In9Rh2Ba in P6/mmm, hexagonal
functional: DFT (r2SCAN)
E_hull: 1 meV atom⁻¹
E_coh per atom: 3.33 eV per atom
electronic density of states at the Fermi level N(E_F): 0.17 per eV per atom
Sommerfeld constant without mass enhancement: 4.8 mJ/(mol K²)
volumetric mass density: 7.73 g/cm³

NpLa3Ba2N6 in C2/m, monoclinic
functional: DFT (r2SCAN)
E_hull: 59 meV atom⁻¹
E_coh per atom: 5.36 eV per atom
electronic density of states at the Fermi level N(E_F): 0.39 per eV per atom
Sommerfeld constant without mass enhancement: 10.9 mJ/(mol K²)
volumetric mass density: 7.36 g/cm³
heat of formation with spin-orbit effects included: -1.296 eV per atom

NbPd6Au2 in Immm
functional: PBEsol+DMFT
Sommerfeld parameter γ: 8.469 mJ/(mol K²)

Hf2V2C3 in C2/m, (001) surface, 10.0 Å film
functional: PBEsol+DMFT
Sommerfeld parameter γ: 20.552 mJ/(mol K²)

Sn2Ru2La3 in Immm, orthorhombic
functional: DFT (r2SCAN)
E_hull: 91 meV atom⁻¹
E_coh per atom: 4.97 eV per atom
electronic density of states at the Fermi level N(E_F): 0.69 per eV per atom
Sommerfeld constant without mass enhancement: 11.41 mJ/(mol K²)
volumetric mass density: 7.30 g/cm³
heat of formation with spin-orbit effects included: -0.560 eV per atom

InIr2Si2 in I4/mmm, tetragonal
functional: DFT (r2SCAN)
E_hull: 40 meV atom⁻¹
E_coh per atom: 5.76 eV per atom
electronic density of states at the Fermi level N(E_F): 0.29 per eV per atom
Sommerfeld constant without mass enhancement: 3.45 mJ/(mol K²)
volumetric mass density: 11.54 g/cm³
heat of formation with spin-orbit effects included: -0.540 eV per atom

CoCuInSb in P2/m
functional: PBEsol+DMFT
Sommerfeld parameter γ: 6.524 mJ/(mol K²)

Ru3NiSr4O12 in Im-3m, cubic
functional: r²SCAN+U
E_hull: 35 meV atom⁻¹
electronic density of states at the Fermi level N(E_F): 0.33 per eV per atom
Sommerfeld constant without mass enhancement: 15.6 mJ/(mol K²)
volumetric mass density: 6.19 g/cm³

ZnPdRhMg in F-43m, cubic
functional: DFT (r2SCAN)
E_hull: 1 meV atom⁻¹
E_coh per atom: 3.78 eV per atom
electronic density of states at the Fermi level N(E_F): 0.29 per eV per atom
Sommerfeld constant without mass enhancement: 2.68 mJ/(mol K²)
volumetric mass density: 8.74 g/cm³

Al3NiPtRh in P4mm, tetragonal
functional: DFT (PBEsol)
lowest zone-centre optic mode frequency (negative when imaginary): 82.07 cm-1
average linear CTE at 300 K: 11.47 ×10⁻⁶ K⁻¹
Grüneisen constant γ at 300 K: 2.315
Cp (300 K): 140.28 J/(mol K)
absolute entropy at 298.15 K: 176.34 J/(mol K)

Fe3Ge in Pm-3m
functional: PBEsol+DMFT
Sommerfeld parameter γ: 137.52 mJ/(mol K²)

GaMg6O8 in Fm-3m, cubic
functional: r²SCAN, quasi-harmonic to first order, at constant pressure, with the electrons' part, if any
r2SCAN isobaric heat capacity at 300 K: 296 J/(mol K)

melt-quenched amorphous GeTeS (atomic ratio Ge:Te:S = 6:77:17)
functional: r²SCAN+rVV10
remark: a learned potential made the glass; the alloy has partly unmixed
vibrational entropy at 300 K: 5.72 k_B per atom
ZPE: 21.5 meV atom⁻¹

melt-quenched amorphous Hf–Sr–La–Ba–O (18.6 at.% Hf, 8.5 at.% Sr, 7.8 at.% La, 3.9 at.% Ba and 61.2 at.% O)
functional: r²SCAN+rVV10
remark: a learned potential made the glass
vibrational entropy at 300 K: 2.95 k_B per atom
ZPE: 56.7 meV atom⁻¹

RhMnAs in P4/nmm, tetragonal
functional: DFT (r2SCAN)
E_hull: 167 meV atom⁻¹
E_coh per atom: 4.20 eV per atom
electronic density of states at the Fermi level N(E_F): 0.38 per eV per atom
Sommerfeld constant without mass enhancement: 2.67 mJ/(mol K²)
volumetric mass density: 9.18 g/cm³

Zn8Ir4Ca in I4/mmm, tetragonal
functional: DFT (r2SCAN)
E_hull: 0.0 meV atom⁻¹
E_coh per atom: 3.62 eV per atom
electronic density of states at the Fermi level N(E_F): 0.33 per eV per atom
Sommerfeld constant without mass enhancement: 10.0 mJ/(mol K²)
volumetric mass density: 10.86 g/cm³
heat of formation with spin-orbit effects included: -0.351 eV per atom

RhMoP2 in P6_3/mmc, hexagonal
functional: DFT (r2SCAN)
E_hull: 70 meV atom⁻¹
E_coh per atom: 5.14 eV per atom
electronic density of states at the Fermi level N(E_F): 0.42 per eV per atom
Sommerfeld constant without mass enhancement: 3.96 mJ/(mol K²)
volumetric mass density: 7.49 g/cm³

WVB4 in Pmmm, orthorhombic
functional: PBEsol+DMFT
Sommerfeld parameter γ: 7.968 mJ/(mol K²)

ZnScInS4 in Imma
functional: DFT (r2SCAN)
S_vib(50 K): 19.6 J/(mol K)
S_vib(100 K): 63.0 J/(mol K)
S_vib(200 K): 146.3 J/(mol K)
S_vib(298 K): 206.5 J/(mol K)
S_vib(600 K): 322.7 J/(mol K)
S_vib(1000 K): 410.9 J/(mol K)

orthorhombic perovskite GaPrO3
functional: r²SCAN, harmonic, at constant volume
harmonic heat capacity at 298 K by r2SCAN: 99.5 J/(mol K)

Zr4Ca3As3 in Cmcm, orthorhombic
functional: PET-MAD, harmonic, at constant volume, on a structure that the potential relaxed and DFT didn't
harmonic heat capacity at 298 K by a learned potential: 238 J/(mol K)

ErTlP2Se6 in P2_1, monoclinic
functional: r²SCAN+rVV10
S_vib(50 K): 69 J/(mol K)
S_vib(100 K): 163 J/(mol K)
S_vib(200 K): 295 J/(mol K)
S_vib(298 K): 384 J/(mol K)
S_vib(600 K): 550 J/(mol K)
S_vib(1000 K): 676 J/(mol K)

SnAlNi in F-43m, cubic
functional: DFT (r2SCAN)
E_hull: 103 meV atom⁻¹
E_coh per atom: 4.18 eV per atom
electronic density of states at the Fermi level N(E_F): 0.32 per eV per atom
Sommerfeld constant without mass enhancement: 2.28 mJ/(mol K²)
volumetric mass density: 6.63 g/cm³
heat of formation with spin-orbit effects included: -0.347 eV per atom

MgLaNi2Sb2 in P-3m1
functional: PBEsol+DMFT
Sommerfeld parameter γ: 8.646 mJ/(mol K²)

Pt2AuGa4 in C2/m
functional: DFT (r2SCAN)
E_hull: 17 meV atom⁻¹
E_coh per atom: 4.26 eV per atom
electronic density of states at the Fermi level N(E_F): 0.34 per eV per atom
Sommerfeld constant without mass enhancement: 5.67 mJ/(mol K²)
volumetric mass density: 11.65 g/cm³
heat of formation with spin-orbit effects included: -0.520 eV per atom

ZnIrYLa in F-43m, cubic
functional: DFT (r2SCAN)
E_hull: 107 meV atom⁻¹
E_coh per atom: 4.72 eV per atom
electronic density of states at the Fermi level N(E_F): 0.49 per eV per atom
Sommerfeld constant without mass enhancement: 4.64 mJ/(mol K²)
volumetric mass density: 8.88 g/cm³
heat of formation with spin-orbit effects included: -0.549 eV per atom

Al6WHf in P4/mmm, tetragonal
functional: DFT (r2SCAN)
E_hull: 22 meV atom⁻¹
E_coh per atom: 4.78 eV per atom
electronic density of states at the Fermi level N(E_F): 0.32 per eV per atom
Sommerfeld constant without mass enhancement: 6.00 mJ/(mol K²)
volumetric mass density: 6.89 g/cm³
heat of formation with spin-orbit effects included: -0.289 eV per atom

Be2InSbN4 in Pmn21
functional: r²SCAN, harmonic
upper-to-lower edge frequency ratio of the lowest phonon band gap (r2SCAN, 1 if no gap): 1.3
zero-point energy (r2SCAN): 86.1 meV atom⁻¹
r²SCAN-calculated S_vib at 298 K: 114.4 J/(mol K)

MoZrSe3Te in P3m1, trigonal
functional: PBEsol+DMFT
Sommerfeld parameter γ: 4.920 mJ/(mol K²)

Ba2SiN2 in Cmce, orthorhombic
functional: DFT (r2SCAN)
S_vib(50 K): 21.5 J/(mol K)
S_vib(100 K): 58.5 J/(mol K)
S_vib(200 K): 115.5 J/(mol K)
S_vib(298 K): 155.5 J/(mol K)
S_vib(600 K): 234.5 J/(mol K)
S_vib(1000 K): 296.0 J/(mol K)

Co2P in I4/mmm, tetragonal
functional: PBEsol+DMFT
Sommerfeld parameter γ: 4.713 mJ/(mol K²)

WAl31O48 in R3, rhombohedral, element: W
functional: a learned potential, harmonic, on a structure that the potential relaxed and DFT didn't
first phononic band gap edge ratio from a machine-learned interatomic potential (upper/lower, 1 when there is no gap): 1
vibrational zero-point energy calculated with a machine learning force field: 93.3 meV atom⁻¹
harmonic lattice entropy at 298 K from ML force field phonons: 824 J/(mol K)
W-projected average phonon frequency ⟨ω⟩ (ML potential): 192 cm-1
rms displacement of W along one axis at 298 K from a machine-learned potential: 0.045 Å